r2SCAN meta-GGA run on orthorhombic SrRhSn2 (space group Cmcm) finished: DOS at EF with SOC = 0.49 per eV per atom
r2SCAN meta-GGA run on tetragonal Zr4WZn3 (space group P4/mmm) finished: unit cell dimension a = 3.368 Å, c lattice constant = 13.12 Å, volumetric mass density = 8.311 g cm⁻³, average nearest-neighbour interatomic distance = 2.879 Å, minimum distance between any two atoms = 2.864 Å
r2SCAN+U run on orthorhombic NaUO2(CO3) (space group Pmn21) finished: average electron effective mass = 44.00 m₀
r2SCAN+D3(BJ) run on rhombohedral Ti3S5Se (space group R3), in the Hf3S5Se lattice finished: average nearest-neighbour interatomic distance = 2.480 Å, average distance from the Ti site to its 6 nearest neighbors = 2.496 Å
r2SCAN meta-GGA run on CaGd2O4 (space group Cmcm) finished: electron DOS effective mass = 0.99 m₀, effective density of states for electrons at T = 300 K = 2.5e+19 per cm³, energy difference from the first conduction band to the next with the same spin = 0.14 eV, mh* = 2.2 m₀, mh* (DOS) = 6.7 m₀, VB effective density of states at 300 K = 4.4e+20 per cm³
HSE06 hybrid DFT run on trigonal TmInSnBr6 (space group P312) (remark: 4f levels left out) finished: calculated Eg^dir = 3.56 eV, calculated band gap with SOC = 3.37 eV, calculated minimum direct band gap with spin-orbit coupling = 3.51 eV
r2SCAN+rVV10 run on orthorhombic SrGa2Te4 (space group Cccm) finished: one-dimensional rms displacement of Sr atoms at 298 K = 0.131 Å, one-dimensional rms displacement of Ga atoms at 298 K = 0.116 Å, one-dimensional rms displacement of Te atoms at 298 K = 0.115 Å
r2SCAN meta-GGA run on Ca2Rh4Ga3Sn (space group P-4m2) finished: Ca 3d partial density of states at the Fermi level per eV per Ca atom = 0.27, Rh 4d partial density of states at the Fermi level per eV per Rh atom = 0.43, Ga 4s partial density of states at the Fermi level per eV per Ga atom = 0.061, Ga 4p partial density of states at the Fermi level per eV per Ga atom = 0.43, Sn 5s partial density of states at the Fermi level per eV per Sn atom = 0.063, Sn 5p partial density of states at the Fermi level per eV per Sn atom = 0.45
MACE-MPA-0 (machine-learned potential) run on orthorhombic Ba3Ti2O7 (space group Fmm2) finished: volume per atom = 14.9 Å³/atom
r2SCAN meta-GGA run on huntite-type ErAl3(BO3)4 (remark: signs depend on the cell's orientation) finished: EO coefficient r11 = -1.35 pm/V, EO coefficient r41 = -0.11 pm/V
HSE06 with spin–orbit coupling run on monoclinic Ga3PTe3 (space group Cm) finished: intrinsic Seebeck coefficient along the least conductive principal axis at 300 K = -639 μV K⁻¹, intrinsic Seebeck coefficient along the least conductive principal axis at 600 K = -454 μV K⁻¹, intrinsic Seebeck coefficient along the least conductive principal axis at 900 K = -380 μV K⁻¹
r2SCAN meta-GGA run on tetragonal PtCuGa4 (space group P4/mmm) finished: formation energy = -0.37 eV/atom